DFT results

Formula & Space group & Case & Method & Lowest optical-branch frequency at the BZ center (negative for an imaginary mode) [cm⁻¹] \\
\hline
BaCdPt$_2$ & R$\bar{3}$m, no. 166 & - & DFT-HSE06 & 45.66 \\
Cl$_2$GaI & C2/m, no. 12 & P = 4.5 GPa & HSE06+D3 & 13.45 \\
Ti2IrGe5 & C222 & - & PET-OMat-S (machine-learned potential) & 34.24 \\
AlClS & P3m1, no. 156 & +1.5% strain along [1$\bar{1}$00], no Poisson relaxation & PET-OMAD-S+D3(BJ) (machine-learned potential) & 65.88 \\